Computed values

monoclinic cesium indium bromide (Cs<sub>3</sub>InBr<sub>6</sub>) (P2<sub>1</sub>/c) was studied in GGA-PBE, where its net moment equals 0.00 μB per formula unit.

Within r²SCAN, rock-salt MnO is found to have a net magnetic moment of 0.00 μB per formula unit.

rhombohedral Tc-Fe compound TcFe<sub>12</sub> (R-3) was studied in r²SCAN, where its magnetic moment per formula unit equals 31.19 μB.

Within r2SCAN+rVV10, triclinic BaFe<sub>2</sub>O<sub>3</sub>(OH)<sub>2</sub>·9H<sub>2</sub>O (P-1) is found to have a total spin moment of 0.00 μB per formula unit.

MgTiMoO6 (P21212) was studied in r2SCANh, where its magnetic moment per formula unit equals 0.00 μB.

Within WC, tetragonal Fe-Ir compound Fe<sub>3</sub>Ir (P4/mmm) is found to have a magnetic moment per formula unit of 8.63 μB.

rhombohedral Ca<sub>2</sub>SeI<sub>2</sub> (R-3m) was studied in rev-vdW-DF2, where its net moment equals 0.00 μB per formula unit.

Within r2SCAN+rVV10, orthorhombic cesium strontium chloride (CsSrCl<sub>3</sub>) (Imma) is found to have a total magnetic moment of 0.00 μB/formula unit.

Within r²SCAN, orthorhombic titanium arsenide (Ti<sub>5</sub>As<sub>6</sub>) (Cmc2<sub>1</sub>) is found to have a magnetic moment of 0.00 μB/formula unit.

Mn2FeNi9 (P-3m1) was studied in HSE, where its net moment equals 17.28 μB per formula unit.

cubic yttrium zinc manganese oxide (YZn<sub>3</sub>Mn<sub>4</sub>O<sub>12</sub>) (Im-3) was studied in r2SCAN+U, where its magnetic moment equals 13.0 μB/formula unit.

Within r²SCAN, CaAg4O3 (Ima2) is found to have a net moment per formula unit of 0.00 μB.

Within r²SCAN, hexagonal Ti<sub>3</sub>C<sub>2</sub>P (P6<sub>3</sub>/mmc) is found to have a net magnetic moment of 0.00 μB per formula unit.

Within r²SCAN, LiIrZn2 (Fm-3m) is found to have a magnetic moment per formula unit of 0.00 μB.

monoclinic copper zinc zirconium nitride (CuZn<sub>3</sub>Zr<sub>4</sub>N<sub>8</sub>) (Cm) was studied in r²SCAN (remark: the magnetic order is undecided), where its total spin moment equals 0.00 μB per formula unit.

Within r2SCAN+rVV10, trigonal lead protactinium oxide (PbPa<sub>2</sub>O<sub>6</sub>) (P-31m) is found to have a magnetic moment of 0.00 μB per formula unit.

Within r²SCAN, hexagonal magnesium germanide (Mg<sub>2</sub>Ge) (P6<sub>3</sub>/mmc) is found to have a magnetic moment of 0.00 μB per formula unit.

Within r²SCAN, monoclinic potassium cobalt hafnium selenide (KCoHfSe<sub>3</sub>) (P2<sub>1</sub>/m) is found to have a magnetic moment per formula unit of 0.00 μB.

CsTaTe3 (P63/mmc, hexagonal) was studied in GGA-PBE, where its net magnetic moment per formula unit equals 0.00 μB.

Within PW91, LaMn4Zn8 (I4/mmm) (remark: another spin order may be lower) is found to have a net moment of 10.19 μB per formula unit.

orthorhombic NaCl·H<sub>2</sub>O (Pmma) was studied in rev-vdW-DF2, where its total magnetic moment equals 0.00 μB per formula unit.

monoclinic bismuth iron molybdenum oxide (Bi<sub>14</sub>Fe<sub>12</sub>MoO<sub>42</sub>) (C2) was studied in r2SCAN+rVV10, where its net magnetic moment equals 0.00 μB/formula unit.

Within optB88-vdW+U, rhombohedral magnesium gadolinium oxide (MgGd<sub>3</sub>O) (R-3m) is found to have a magnetic moment of 0.00 μB per formula unit.

V2B3 (Cmcm) was studied in r²SCAN, where its net magnetic moment per formula unit equals 0.00 μB.